1. Sr2Pt3ZnAl4 (space group P-4m2): r2SCAN meta-GGA (remark: metallic, and in good metals electrons carry most of the heat) ratio of bulk modulus to shear modulus 3.96, speed of longitudinal sound waves 4.04 km/s, sound velocity vT (shear mode) 1.75 km/s, average sound velocity 1.98 km/s, Debye characteristic temperature 218 K, glass limit of κ_lat 0.57 W/(m K)
2. Cs2CaF4 (space group I4/mmm): r2SCAN meta-GGA V/N 21.4 Å3/atom
3. Sc3MgAg (space group Cmcm): r2SCAN meta-GGA net magnetization 0.17 T, spin polarization ratio at the Fermi level 1 %
4. CaHOBr (space group P63mc): SevenNet-l3i5 (machine-learned potential) (remark: without LO-TO splitting) highest optical phonon frequency at Γ 3625 cm^-1
5. monoclinic zirconium(IV) oxide (space group P21/c), N replacing O paired with Cl replacing O (N_O–Cl_O): HSE06 hybrid DFT (remark: Cl_O–N_O(+5) may not be converged) (5+/3+) charge transition level above the VBM 1.34 eV, (5+/3+) charge transition level below the CBM 3.87 eV
6. RbCdAs (space group P63/mmc): r2SCAN+rVV10 m*_DOS (electrons) 0.048 m_0, CB effective density of states at 300 K 2.7e+17 cm^-3, energy distance from the lowest conduction band to the next 0.49 eV, mh* 0.40 m_0, mdh* 0.97 m_0, NV (300 K) 2.4e+19 cm^-3
7. Sn3PtS2Se6 (space group P2/m): rev-vdW-DF2 enthalpy of formation -0.37 eV per atom
8. B11 TiAg: r2SCAN meta-GGA reflectivity for light of wavelength 450 nm 65 %, reflectivity for light of wavelength 550 nm 63 %, reflectivity for light of wavelength 633 nm 64 %, reflectivity for light of wavelength 650 nm 64 %
9. HfTi2Ni2Pd2As4 (space group Pm): r2SCAN meta-GGA (remark: metallic, and in good metals electrons carry most of the heat) ratio of bulk modulus to shear modulus 2.35, speed of longitudinal sound waves 5.16 km/s, sound velocity vT (shear mode) 2.69 km/s, average sound velocity 3.00 km/s, Debye characteristic temperature 355 K, glass limit of κ_lat 0.92 W/(m K)
10. Y2ScN3 (space group Immm): r2SCAN meta-GGA ⟨q_Bader⟩(Y) 1.96 e, ⟨q_Bader⟩(Sc) 1.89 e, ⟨q_Bader⟩(N) -1.94 e
11. C6H14AgClN2O4 (space group P21/m): r2SCAN+rVV10 elastic modulus c46 1.4 GPa
12. NbRh2Cu (space group P4/mmm): r2SCAN meta-GGA CIELAB lightness L* 84, CIELAB a* (+ red, − green) -2, CIELAB b* -2, CIELAB chroma 2
13. Pnnm NiSb2(110) on F-43m BAs(110): r2SCAN+rVV10 (remark: this method failed a lab check: work of separation) interfacial work of separation 1.24 J m⁻²
14. Al-terminated 211 MAX-structured Nb2AlC(0001) covered by scandium trialuminide (111): r2SCAN+rVV10 interfacial work of separation 2.59 J m⁻², min(W_sep, 2γ_metal) 2.59 J m⁻², Young's contact angle 44 degrees, equilibrium interfacial distance d0 2.40 angstrom
15. Ag2SnTeSe2(110) surface (space group Cmc21), AgSnTeSe termination above Ag, from the bulk band edges: r2SCAN+rVV10 surface electron affinity χ 5.04 eV
16. ordered Ga1.5Al0.5NP (space group P3m1): GGA-PBEsol enthalpy of formation -0.31 eV per atom